We ran a learned potential, on slabs that it relaxed and DFT didn't on CaCo₂DySi₂ (P4/nmm, tetragonal) and found that its weighted surface energy ⟨γ⟩ from the Wulff construction (slabs optimised with an ML potential, not with DFT) is 1.03 J/m², its percentage area of the dominant form in the equilibrium habit, from slabs optimised with a machine-learned interatomic potential and not DFT is 53 %, its flatness of the equilibrium crystal shape from slabs relaxed with a machine-learning potential rather than DFT is 2.55, its equilibrium crystal shape (ECS) elongation from MLFF-relaxed slabs without DFT relaxation is 1 and its Wulff particle sphericity Ψ (surface slabs relaxed by a machine-learning force field, not DFT) is 0.80.

When FeNb₃S₆ (P6₃22, hexagonal) is calculated with a learned potential, on slabs that it relaxed and DFT didn't, the weighted surface energy ⟨γ⟩ from the Wulff construction (slabs optimised with an ML potential, not with DFT) is 1.25 J/m², the percentage area of the dominant form in the equilibrium habit, from slabs optimised with a machine-learned interatomic potential and not DFT is 29 %, the flatness of the equilibrium crystal shape from slabs relaxed with a machine-learning potential rather than DFT is 1.701, the equilibrium crystal shape (ECS) elongation from MLFF-relaxed slabs without DFT relaxation is 1 and the Wulff particle sphericity Ψ (surface slabs relaxed by a machine-learning force field, not DFT) is 0.92.

When C₅N₁₀RbY₃ (Pnna, orthorhombic) is calculated with a learned potential, on slabs that it relaxed and DFT didn't, the weighted surface energy ⟨γ⟩ from the Wulff construction (slabs optimised with an ML potential, not with DFT) is 0.77 J/m², the percentage area of the dominant form in the equilibrium habit, from slabs optimised with a machine-learned interatomic potential and not DFT is 44 %, the flatness of the equilibrium crystal shape from slabs relaxed with a machine-learning potential rather than DFT is 1.17, the equilibrium crystal shape (ECS) elongation from MLFF-relaxed slabs without DFT relaxation is 1.67 and the Wulff particle sphericity Ψ (surface slabs relaxed by a machine-learning force field, not DFT) is 0.88.

When C₄ClGa₃Sc₂Zr₆ (P6̄m2, hexagonal) is calculated with a learned potential, on slabs that it relaxed and DFT didn't, the weighted surface energy ⟨γ⟩ from the Wulff construction (slabs optimised with an ML potential, not with DFT) is 1.33 J/m², the percentage area of the dominant form in the equilibrium habit, from slabs optimised with a machine-learned interatomic potential and not DFT is 55 %, the flatness of the equilibrium crystal shape from slabs relaxed with a machine-learning potential rather than DFT is 2.25, the equilibrium crystal shape (ECS) elongation from MLFF-relaxed slabs without DFT relaxation is 1 and the Wulff particle sphericity Ψ (surface slabs relaxed by a machine-learning force field, not DFT) is 0.78.

When fluorite-type AuGa₂ (face: (1 0 0)) is calculated with a learned potential, on slabs that it relaxed and DFT didn't, the weighted surface energy ⟨γ⟩ from the Wulff construction (slabs optimised with an ML potential, not with DFT) is 1.09 J/m², the percentage area of the dominant form in the equilibrium habit, from slabs optimised with a machine-learned interatomic potential and not DFT is 44 %, the flatness of the equilibrium crystal shape from slabs relaxed with a machine-learning potential rather than DFT is 1, the equilibrium crystal shape (ECS) elongation from MLFF-relaxed slabs without DFT relaxation is 1, the Wulff particle sphericity Ψ (surface slabs relaxed by a machine-learning force field, not DFT) is 0.95 and the area fraction of {100} facets in the Wulff shape (MLIP-relaxed slabs, no DFT relaxation) is 12 %.

When NaCu2SbSe4 (I-42m) is calculated with a learned potential, on slabs that it relaxed and DFT didn't, the weighted surface energy ⟨γ⟩ from the Wulff construction (slabs optimised with an ML potential, not with DFT) is 0.32 J/m², the percentage area of the dominant form in the equilibrium habit, from slabs optimised with a machine-learned interatomic potential and not DFT is 81 %, the flatness of the equilibrium crystal shape from slabs relaxed with a machine-learning potential rather than DFT is 1.06, the equilibrium crystal shape (ECS) elongation from MLFF-relaxed slabs without DFT relaxation is 1 and the Wulff particle sphericity Ψ (surface slabs relaxed by a machine-learning force field, not DFT) is 0.90.